According to r²SCAN, Mg₅Rh₂AgBi₂ (space group P4/mbm) has a states at the Fermi level per eV per atom of its element (Rh 4d) of 0.39, a states at the Fermi level per eV per atom of its element (Ag 4d) of 0.023, a states at the Fermi level per eV per atom of its element (Bi 6s) of 0.031 and a states at the Fermi level per eV per atom of its element (Bi 6p) of 0.48.

At the r²SCAN level, ThPd (space group Pnma) shows a states at Fermi level with spin-orbit coupling of 0.82 per eV per atom.

At the r²SCAN level, Fe₄Al₃B₂ (space group P4/mmm) shows a states at the Fermi level of 0.30 per eV per atom.

At the r²SCAN+rVV10 level, monolayer PdS2 on Pt(111) (remark: the sheet didn't stay whole) shows a unrelaxed work of separation of 1.67 J/m², a spacing of 2.17 Å, a work function of the contact of 5.84 eV and a change of vacuum level on adding the sheet of -0.801 eV.

According to r²SCAN, Mn2NiP (space group I-4) has a states at the Fermi level of 0.39 per eV per atom.

According to r²SCAN, Pr₂Fe₂Si₂C (space group C2/m) (remark: With all its spins parallel, the crystal lies 77 meV per spin above this order in r2SCAN, which is far less than in the model. So its spins don't follow the model, and none of these values can be relied on) has a mean spins with what they induce (Fe) of 1.51 μB.

According to r²SCAN, TaSn2 (space group P6222) has an energy of formation of 0.1 eV per atom.

At the r²SCAN level, AcTaO₄ (space group Cmc2₁) shows a net moment of 0.0 μB per atom.